Computed values

compound & space group & case & functional & remark & result \\
\hline
V$_3$Si$_2$O$_8$ & Pc, #7 & T = 600 K & r2SCAN+U & - & percentage ratio of third-order to harmonic forces under classical thermal sampling 21; percentage contribution of four-phonon processes to the scattering of heat-carrying phonons 3; percentage of lattice thermal conductivity from wave-like tunnelling 11 \\
InCoHf$_2$ & C2/m, #12 & - & DFT-r2SCAN & - & In 5p electron count per atom (filled states) 2.3; centre of gravity of the occupied In 5p states with respect to the Fermi energy -2.80 eV \\
Sr2ZnGa & Fm-3m & - & DFT-r2SCAN & - & real part of the dielectric function at 633 nm -5.7; imaginary part of the relative permittivity at 633 nm 14 \\
Cr$_2$GaAgO$_8$ & P$\bar{3}$, #147 & - & DFT-r2SCAN & - & V/N 13.4 Å3/atom \\
ReCs$_3$F$_8$ & P6$_3$mc, #186 & - & DFT-r2SCAN & - & net spin moment 0.17 μB per atom \\
cubic double perovskite FeCoLa$_2$O$_6$ & - & - & r2SCAN+U & - & energy above the convex hull 31 meV atom⁻¹; calculated density 7.12 g/cm³ \\
arsenious sulfide & C2/m, #12 & CB electrons & r2SCAN+SOC & The undoped crystal's own electrons and holes change the coefficient by 10 μV/K or more up to 10¹⁸ per cm³ at 900 K, and the second set's often at heavier doping and lower temperature too. Those values hang on the gap, and on giving electrons and holes the same relaxation time. r2SCAN usually makes a gap too narrow & Seebeck coefficient α for a doping density of 1e+18/cm³ at 300 K -561 μV K⁻¹; Seebeck coefficient α for a doping density of 1e+19/cm³ at 300 K -364 μV K⁻¹; Seebeck coefficient α for a doping density of 1e+20/cm³ at 300 K -178 μV K⁻¹; Seebeck coefficient α for a doping density of 1e+21/cm³ at 300 K -29 μV K⁻¹ \\
Rh$_3$Ni$_2$W & Cmmm, #65 & - & r2SCAN+SOC & - & nickel orbital moment m$_{orb}$ for S ∥ c 0.042 μB; nickel orbital moment m$_{orb}$ for S ∥ a 0.037 μB \\
TiCu$_2$F$_6$ & P$\bar{3}$1m, #162 & - & DFT-HSE06 & without LO-TO splitting & highest Γ-point phonon frequency 578 1/cm \\
calcium ferrite-type MgAl2O4 & Pnma & - & DFT-r2SCAN & - & wavenumber of the highest-lying longitudinal polar phonon 901 1/cm \\
Al$_2$Sc$_4$Y & R$\bar{3}$m, #166 & - & DFT-r2SCAN & - & elastic constant C$_{11}$ 131 GPa; elastic constant C$_{12}$ 41.8 GPa; elastic constant C$_{13}$ 26.1 GPa; elastic constant C$_{33}$ 140 GPa; elastic constant C$_{44}$ 41.3 GPa; elastic constant C$_{14}$ 22.4 GPa \\
Cd$_3$O$_2$S & Cc, #9 & neutral cadmium vacancy & DFT-r2SCAN & - & net magnetic moment of the vacancy supercell relative to the pristine supercell 0.03 μB \\